{"compound": "Sc4RhPd2In", "space_group": "R-3m", "method": "r²SCAN", "electrons per atom (filled shells, Sc 3d)": 1.7, "band centre from the Fermi level (filled shells, Sc 3d) [eV]": -2.23, "electrons per atom (filled shells, Rh 4d)": 8.4, "band centre from the Fermi level (filled shells, Rh 4d) [eV]": -2.77, "electrons per atom (filled shells, Pd 4d)": 9.3, "band centre from the Fermi level (filled shells, Pd 4d) [eV]": -3.47}
{"compound": "C9H10BF3N3P", "space_group": "P21", "method": "r2SCAN+rVV10", "electrons per atom (filled shells, P 3p)": 2.7, "band centre from the valence band top (filled shells, P 3p) [eV]": -2.10, "electrons per atom (filled shells, N 2p)": 3.0, "band centre from the valence band top (filled shells, N 2p) [eV]": -5.50, "electrons per atom (filled shells, F 2p)": 5.6, "band centre from the valence band top (filled shells, F 2p) [eV]": -3.72}